Calculated properties

K₂Hg₆S₇ (P4̄2₁m) / HSEsol / volume of the conventional unit cell (Z = 2) 771.6 Å³ / volume per atom 25.72 Å³
Ti₄S₅Te₃ (Pm) / rev-vdW-DF2 / volume of the conventional unit cell 262.7 Å³ / number of atoms in the cell 12 / volume per atom 21.89 Å³
Hf₃Pt₅ (P4/mmm) / r2SCAN / volume of the conventional unit cell 139.5 Å³ / number of atoms in the cell 8
Lu4O5 (P-3) / r2SCAN / volume of the conventional unit cell (54 atoms) 808.9 Å³
MnNiGa₂ (C2/m) / r2SCAN / volume of the conventional unit cell (Z = 4) 207.5 Å³
Ta₆CN₅ (P3̄1m) / LDA / volume of the conventional unit cell 124.5 Å³ / number of formula units Z 1
Cu₂HgGeSe₂Te₂ (Fmm2) / SevenNet-l3i5 (machine-learned potential) / volume of the conventional unit cell 854.8 Å³ / number of formula units Z 4
φ-AgIn₂ / PBEsol / volume of the conventional unit cell 261.0 Å³ / number of formula units Z 4
Ag₈Tl (I4/mmm) / BEEF-vdW / volume of the conventional unit cell (18 atoms) 352.2 Å³
L12 Fe₃Pt (Pm3̄m) / PBE / volume of the conventional unit cell (Z = 1) 52.11 Å³ / volume per atom 13.03 Å³
La₄YSn₃ (I4/mcm) / PBEsol / volume of the conventional unit cell (Z = 4) 961.3 Å³ / volume per atom 30.04 Å³
LiCdP (Pnma) / r2SCAN / volume of the conventional unit cell 229.8 Å³ / number of formula units Z 4
BTe (P-3m1) / r2SCAN+D3(BJ) / volume of the conventional unit cell 84.18 Å³ / number of formula units Z 2
ZrB₈ (Cm) / r2SCAN / volume of the conventional unit cell (Z = 16) 1192 Å³
BaTi(AsO4)2 (C2/m) / r2SCAN+rVV10 / volume of the conventional unit cell (Z = 2) 346.8 Å³ / volume per atom 14.45 Å³
Fe₃Si (P6₃/mmc) / r2SCAN / volume of the conventional unit cell (8 atoms) 91.60 Å³
Nb4SnC2 (Cmcm) / r2SCAN / volume of the conventional unit cell (Z = 4) 417.5 Å³
Mg₂Pb₃ (R3̄m) / EAM (force field) (remark: doubtful: it relaxed to a cell whose proportions differ from the given one's by over 8%) / volume of the conventional unit cell (hexagonal axes) 405.4 Å³ / number of formula units Z 3
InGaAs2 (R3m) / r2SCAN / volume of the conventional unit cell (hexagonal axes) 614.8 Å³ / number of atoms in the cell 24
YAuTe₂ (P3̄m1) / AM05+U / volume of the conventional unit cell (4 atoms) 107.6 Å³
LiPd2Au9 (P-3m1) / LDA / volume of the conventional unit cell 189.1 Å³ / number of atoms in the cell 12 / volume per atom 15.76 Å³
BaWS₄ (I4₁/a) / LDA / volume of the conventional unit cell 636.6 Å³ / number of atoms in the cell 24
GeSi₇ (I4̄2m) / CHGNet 0.3.0 (machine-learned potential) / volume of the conventional unit cell 332.9 Å³ / number of atoms in the cell 16
VSi (Fm3̄m) / LDA / volume of the conventional unit cell (Z = 4) 110.0 Å³
Li₂NiF₄ (Imma) / r2SCAN+U / volume of the conventional unit cell (Z = 4) 282.8 Å³
Cd₂Zn₆SeSTe₆ (Cm) / Stillinger-Weber (force field) / volume of the conventional unit cell 891.0 Å³ / number of formula units Z 2
InGa₂BSb₄ (Pmm2) / PBEsol / volume of the conventional unit cell (Z = 1) 215.7 Å³ / volume per atom 26.96 Å³
B2 MnZn / PBE / volume of the conventional unit cell (2 atoms) 27.70 Å³
Ti₃WRu₄ (Im3̄m) / r2SCAN / volume of the conventional unit cell (16 atoms) 232.3 Å³
Ge9C (R3m) / r2SCAN+rVV10+SOC / volume of the conventional unit cell (hexagonal axes) 614.8 Å³ / number of atoms in the cell 30
Mg₆Co₂Ag (P3̄m1) / SCAN+rVV10 / volume of the conventional unit cell (Z = 1) 157.9 Å³ / volume per atom 17.54 Å³
WMoN2 (Pmm2) / PET-OMat-S (machine-learned potential) / volume of the conventional unit cell (4 atoms) 41.05 Å³